P63/mcm Y5Si3(10-10) on C2/m CuAl(11-2)
functional: r2SCAN+rVV10
work of separation: 2.85 J/m²
shortest distance across: 2.40 Å
contact potential: -1.39 eV

KSm(SO4)2 (P-1)
functional: DFT-r2SCAN
volume: 13.6 Å³/atom

Li3CeNp2S6 (C2/m)
functional: DFT-r2SCAN
site moments (Ce): 1.05 μB
site moments (Np): 3.61 μB

ZnNiMnO(PO4)2 (Pnma)
functional: DFT-HSE06
theoretical least direct gap: 2.66 eV

CdTiSeO6 (P-31c)
functional: PET-MAD-S 1.6 (machine-learned potential)
shear modulus (Hill average): 52.57 GPa
Young's modulus (Hill average): 139.7 GPa
elastic constant C11: 288.3 GPa
elastic constant C12: 149.4 GPa
elastic constant C13: 77.78 GPa
elastic constant C33: 146.0 GPa

Ti6MnTe2 (P-62m)
functional: DFT-r2SCAN
states at Fermi level with spin-orbit coupling: 0.67 per eV per atom

ZnLaSn (I4/mmm)
functional: DFT-HSE06
theoretical band gap: 0.00 eV

YIrSbO (P4/nmm)
functional: DFT-r2SCAN
colour CIELAB (L*): 71
colour CIELAB (a*): -4
colour CIELAB (b*): 2
colour CIELAB (C*): 4

CdZrF6 (Fm-3m)
functional: r2SCAN shifted to the HSE06 gap
onset of direct absorption at 10 per μm: 8.96 eV
direct absorption at 589 nm: 0.00 per μm
efficiency of an ideal solar cell 0.5 μm thick by direct absorption: 0.0 %

potassium fluoroberyllate (K2BeF4) (Pnma)
functional: DFT-HSE06
theoretical band gap: 9.45 eV

BiAl2S4 (P4/nnc)
functional: r2SCAN shifted to the HSE06 gap
refractive index at 589 nm (across c): 2.67
refractive index at 589 nm (along c): 2.58

eulytine-type BGO
functional: AMSET (on r2SCAN's bands)
mobility of electrons in the photodiode: 10.8 cm²/(V s)
mobility of holes in the photodiode: 2.5 cm²/(V s)